First-principles data

compound  space group  method  result
beta-MgCl2  P-3m1  r2SCAN+D4  unit-cell volume (3 atoms) 66.51 Å³
Sr2TiSnO6  No. 25  PBE  cell volume (10 atoms) 131.7 Å³; volume per atom 13.17 Å³